DFT results

compound, space group, method, result
NbPd9Al2, P4/mmm, r²SCAN, interband ε2 (0.5 eV) 30; interband ε2 (0.75 eV) 33; interband ε2 (1 eV) 42; interband ε2 (1.25 eV) 42; interband ε2 (1.5 eV) 44; interband ε2 (2 eV) 42
LaY2In2, Cmcm, r²SCAN, interband ε2 (0.5 eV) 41; interband ε2 (0.75 eV) 29; interband ε2 (1 eV) 40; interband ε2 (1.25 eV) 38; interband ε2 (1.5 eV) 34; interband ε2 (2 eV) 22
Ca2LaPd9, R-3m, r²SCAN, interband ε2 (0.5 eV) 56; interband ε2 (0.75 eV) 33; interband ε2 (1 eV) 45; interband ε2 (1.25 eV) 33; interband ε2 (1.5 eV) 30; interband ε2 (2 eV) 20
LaMg4In2, P42/mnm, r²SCAN, interband ε2 (0.5 eV) 67; interband ε2 (0.75 eV) 40; interband ε2 (1 eV) 35; interband ε2 (1.25 eV) 35; interband ε2 (1.5 eV) 37; interband ε2 (2 eV) 20
HfTi2Si2, P4/mbm, r²SCAN, interband ε2 (0.5 eV) 42; interband ε2 (0.75 eV) 35; interband ε2 (1 eV) 25; interband ε2 (1.25 eV) 23; interband ε2 (1.5 eV) 21; interband ε2 (2 eV) 19
LaCuZn2, Cmcm, r²SCAN, interband ε2 (0.5 eV) 69; interband ε2 (0.75 eV) 54; interband ε2 (1 eV) 41; interband ε2 (1.25 eV) 28; interband ε2 (1.5 eV) 28; interband ε2 (2 eV) 30
Sc2Zn3In3, P-6m2, r²SCAN, interband ε2 (0.5 eV) 63; interband ε2 (0.75 eV) 43; interband ε2 (1 eV) 31; interband ε2 (1.25 eV) 34; interband ε2 (1.5 eV) 33; interband ε2 (2 eV) 22
CaCu2BS4, I-42m, r²SCAN, interband ε2 (3 eV) 0.96; interband ε2 (5 eV) 7.0
BaTi3Bi4, Fmmm, r²SCAN+rVV10, interband ε2 (0.5 eV) 8.0; interband ε2 (0.75 eV) 14; interband ε2 (1 eV) 27; interband ε2 (1.25 eV) 30; interband ε2 (1.5 eV) 31; interband ε2 (2 eV) 17
Sr2In5Ga3, P-4m2, r²SCAN, interband ε2 (0.5 eV) 62; interband ε2 (0.75 eV) 31; interband ε2 (1 eV) 26; interband ε2 (1.25 eV) 26; interband ε2 (1.5 eV) 32; interband ε2 (2 eV) 26
SrPd2Zn5, Immm, r²SCAN, interband ε2 (0.5 eV) 115; interband ε2 (0.75 eV) 73; interband ε2 (1 eV) 41; interband ε2 (1.25 eV) 29; interband ε2 (1.5 eV) 25; interband ε2 (2 eV) 9.9
LaPtCuIn5, Imm2, r²SCAN, interband ε2 (0.5 eV) 56; interband ε2 (0.75 eV) 47; interband ε2 (1 eV) 39; interband ε2 (1.25 eV) 50; interband ε2 (1.5 eV) 38; interband ε2 (2 eV) 28
SrYPt10, Pmmm, r²SCAN, interband ε2 (0.5 eV) 92; interband ε2 (0.75 eV) 51; interband ε2 (1 eV) 54; interband ε2 (1.25 eV) 37; interband ε2 (1.5 eV) 29; interband ε2 (2 eV) 21
TiVAl6, P4/mmm, r²SCAN, interband ε2 (0.5 eV) 36; interband ε2 (0.75 eV) 24; interband ε2 (1 eV) 18; interband ε2 (1.25 eV) 17; interband ε2 (1.5 eV) 26; interband ε2 (2 eV) 24
CaPd6Bi6, Immm, r²SCAN, interband ε2 (3 eV) 12; interband ε2 (5 eV) 7.5
ZrTa2N4, Cmcm, r²SCAN, interband ε2 (0.5 eV) 31; interband ε2 (0.75 eV) 16; interband ε2 (1 eV) 15; interband ε2 (1.25 eV) 17; interband ε2 (1.5 eV) 15; interband ε2 (2 eV) 6.8
LiHfPd6, P4/mmm, r²SCAN, interband ε2 (0.5 eV) 63; interband ε2 (0.75 eV) 32; interband ε2 (1 eV) 21; interband ε2 (1.25 eV) 16; interband ε2 (1.5 eV) 20; interband ε2 (2 eV) 20
VMoC, P3m1, r²SCAN, interband ε2 (0.5 eV) 29; interband ε2 (0.75 eV) 24; interband ε2 (1 eV) 34; interband ε2 (1.25 eV) 41; interband ε2 (1.5 eV) 32; interband ε2 (2 eV) 22
In6SnBi, P4/mmm, r²SCAN, interband ε2 (0.5 eV) 136; interband ε2 (0.75 eV) 87; interband ε2 (1 eV) 60; interband ε2 (1.25 eV) 42; interband ε2 (1.5 eV) 40; interband ε2 (2 eV) 23
Cs3Ag2CdBr9, P-3m1, r²SCAN+rVV10, interband ε2 (0.5 eV) 21; interband ε2 (0.75 eV) 7.2; interband ε2 (1 eV) 6.3; interband ε2 (1.25 eV) 2.4; interband ε2 (1.5 eV) 1.2; interband ε2 (2 eV) 1.2
Ti6Ge5, Ibam, r²SCAN, interband ε2 (3 eV) 14; interband ε2 (5 eV) 14
LaCu, Cmcm, r²SCAN, interband ε2 (3 eV) 8.9; interband ε2 (5 eV) 5.1
ZrCu4Ge2, P42/mnm, r²SCAN, interband ε2 (3 eV) 16; interband ε2 (5 eV) 9.4
Ca2MgZn3Ga4, P-4m2, r²SCAN, interband ε2 (0.5 eV) 35; interband ε2 (0.75 eV) 24; interband ε2 (1 eV) 15; interband ε2 (1.25 eV) 14; interband ε2 (1.5 eV) 17; interband ε2 (2 eV) 19